DFT results

compound & space group & method & unscreened Drude plasma energy [eV] & minimum principal-axis bare plasma energy ħω_p,min [eV] & position of the lowest plasmon resonance [eV] & plasmonic quality factor −ε1/ε2 at 633 nm & solar energy absorption of an opaque layer [%] & visible light transmittance of a 10 nm film [%] \\
\hline
AlGa3Sr2 & P-6m2 & DFT-r2SCAN & 3.68 & 2.55 & 11.68 & 0.20 & 52 & 45 \\
Ge4Ni15Ta & P4/mmm & DFT-r2SCAN & 1.95 & 1.28 & 18.34 & 0.42 & 36 & 19 \\